- TaVGaC [P-6m2, hexagonal]: r²SCAN distance to the convex hull 21 meV/atom, cohesive energy (E_coh) 6.33 eV per atom, DOS at E_F 0.37 per eV per atom, γ_band 3.48 mJ/(mol K²), ρ 9.96 g/cm³, heat of formation with spin-orbit effects included -0.563 eV per atom
- NbMoAs2 [Pc, monoclinic]: PBEsol+DMFT electronic heat capacity coefficient 4.960 mJ/(mol K²)
- CdHgSeTe [R3m, rhombohedral]: PBEsol frequency of the lowest Γ-point optical mode (negative values denote imaginary frequencies) 25.31 cm-1, α_V/3 (300 K) 4.630 ×10⁻⁶ K⁻¹, average Grüneisen parameter at 300 K 0.496, heat capacity at constant pressure (300 K) 97.48 J/(mol K), entropy S at T = 298.15 K 193.04 J/(mol K)
- Al3PAsSb [P3m1]: r²SCAN entropy S at T = 298.15 K 159.30 J/(mol K)
- Co3PdNi2 [Amm2, orthorhombic]: PBEsol+DMFT electronic heat capacity coefficient 165.00 mJ/(mol K²)
- wolframite-type ScNbO4 [P2/c]: PBEsol frequency of the lowest Γ-point optical mode (negative values denote imaginary frequencies) 137.3 cm-1, α_V/3 (300 K) 3.821 ×10⁻⁶ K⁻¹, average Grüneisen parameter at 300 K 0.725, heat capacity at constant pressure (300 K) 113.34 J/(mol K), entropy S at T = 298.15 K 104.40 J/(mol K)
- HfTiBiP [P-3m1]: r²SCAN distance to the convex hull 35 meV/atom, cohesive energy (E_coh) 5.05 eV per atom, DOS at E_F 0.29 per eV per atom, γ_band 2.72 mJ/(mol K²), ρ 9.66 g/cm³, heat of formation with spin-orbit effects included -0.866 eV per atom
- Ti2Ni5Pt [Pbam, orthorhombic]: r²SCAN distance to the convex hull 13 meV/atom, cohesive energy (E_coh) 5.34 eV per atom, DOS at E_F 0.18 per eV per atom, γ_band 3.44 mJ/(mol K²), ρ 10.06 g/cm³, heat of formation with spin-orbit effects included -0.551 eV per atom
- CdSnSbAs [I2_12_12_1, orthorhombic]: r2SCAN+rVV10 distance to the convex hull 21 meV/atom, cohesive energy (E_coh) 2.76 eV per atom, DOS at E_F 0.002 per eV per atom, γ_band 0.020 mJ/(mol K²), ρ 5.71 g/cm³, heat of formation with spin-orbit effects included -0.096 eV per atom
- AgCuCdGeSe4 [I-4, tetragonal]: r2SCAN+rVV10 C_V at 50 K 81.6 J/(mol K), C_V at 100 K 141.6 J/(mol K), C_V at 200 K 180.8 J/(mol K), C_V at 298 K 190.4 J/(mol K), C_V at 600 K 197.6 J/(mol K), C_V at 1000 K 198.4 J/(mol K)
- Sc2Pd3In2 [R-3m]: r²SCAN distance to the convex hull 66 meV/atom, cohesive energy (E_coh) 4.38 eV per atom, DOS at E_F 0.34 per eV per atom, γ_band 5.60 mJ/(mol K²), ρ 7.90 g/cm³
- Pd8SbAs2 [C2/m]: r²SCAN distance to the convex hull 27 meV/atom, cohesive energy (E_coh) 4.11 eV per atom, DOS at E_F 0.36 per eV per atom, γ_band 9.5 mJ/(mol K²), ρ 10.48 g/cm³, heat of formation with spin-orbit effects included -0.370 eV per atom
- Sc3Rh2In4 [P-6, hexagonal]: r²SCAN distance to the convex hull 0.0 meV/atom, cohesive energy (E_coh) 4.34 eV per atom, DOS at E_F 0.45 per eV per atom, γ_band 9.54 mJ/(mol K²), ρ 7.38 g/cm³
- Mn2VO6 [P4_2/mnm, tetragonal]: r2SCAN+U C_V at 50 K 7.2 J/(mol K), C_V at 100 K 42.3 J/(mol K), C_V at 200 K 115.2 J/(mol K), C_V at 298 K 159.3 J/(mol K), C_V at 600 K 204.3 J/(mol K), C_V at 1000 K 216.9 J/(mol K)
- Tb2Pt7In16 [Cmmm, orthorhombic]: r²SCAN (remark: 4f levels left out) distance to the convex hull 12 meV/atom, DOS at E_F 0.40 per eV per atom, γ_band 23.8 mJ/(mol K²), ρ 10.76 g/cm³, heat of formation with spin-orbit effects included -0.643 eV per atom
- Mo2C [Pbcn, orthorhombic]: r²SCAN heat capacity at constant pressure (T = 300 K) 60.6 J/(mol K), mass-specific heat capacity at 300 K 0.297 J/(g K), electronic heat capacity 1.2 J/(mol K); vs experiment: Mo2C (phase not stated): heat capacity = 60.2 J/(mol K) (298.15 K)